At the MACE-MPA-0 (machine-learned potential) level, Mg$_{3}$HgTe$_{4}$ in R3m shows a unit cell volume (hexagonal axes, 24 atoms) of 844.4 Å³ and a volume per atom of 35.18 Å³. According to GGA-PBEsol, Sr$_{2}$ScPt$_{4}$Ga$_{3}$ in P$\bar{4}$m2 has a unit cell volume of 197.7 Å³ and a number of atoms in the cell of 10. According to r2SCAN+D4, Ho3AlC3 in Pmma has a unit cell volume of 242.5 Å³ and a number of formula units Z of 2. At the r²SCAN level, ZnTi$_{6}$N$_{4}$ in Cmcm shows a unit cell volume (44 atoms) of 494.6 Å³. According to r²SCAN, cadmium titanate (CdTiO$_{3}$) in I4/mcm has a unit cell volume (Z = 4) of 222.7 Å³ and a volume per atom of 11.14 Å³. According to SCC-DFTB (tight binding), Ag in Fm-3m has a unit cell volume (4 atoms) of 77.06 Å³ and a volume per atom of 19.27 Å³. At the MACE-MPA-0 (machine-learned potential) level, ThCr$_{2}$Ge$_{2}$ in I4/mmm shows a unit cell volume of 183.5 Å³, a number of formula units Z of 2 and a volume per atom of 18.35 Å³. At the r2SCAN+rVV10 level, Sc$_{3}$BiO in Pm$\bar{3}$m shows a unit cell volume (5 atoms) of 89.95 Å³. At the GGA-PBEsol level, Ir2GaGe in P21/m shows a unit cell volume of 118.6 Å³ and a number of atoms in the cell of 8. At the PET-OMat-S (machine-learned potential) level, HfPd$_{6}$Ge$_{3}$Si$_{3}$ in P$\bar{6}$m2 shows a unit cell volume of 210.1 Å³, a number of formula units Z of 1 and a volume per atom of 16.16 Å³. At the r²SCAN level, NaLiMoO4 in I-4 shows a unit cell volume of 211.3 Å³ and a number of atoms in the cell of 14. At the MACE-MPA-0 (machine-learned potential) level, Zr2PtNiSn2 in R3m shows a unit cell volume (hexagonal axes) of 370.9 Å³ and a number of atoms in the cell of 18. At the r²SCAN level, BaNi$_{6}$P$_{2}$ in P4/mmm shows a unit cell volume (Z = 1) of 133.5 Å³ and a volume per atom of 14.83 Å³. According to rVV10, IrSnSe4 in P2/m has a unit cell volume of 140.7 Å³ and a number of atoms in the cell of 6. According to PET-MAD-S 1.6 (machine-learned potential), Cu3In in Fm-3m has a unit cell volume (16 atoms) of 221.6 Å³. According to PBE+D3, MgZnO$_{2}$ in P3m1 has a unit cell volume of 48.33 Å³ and a number of formula units Z of 1.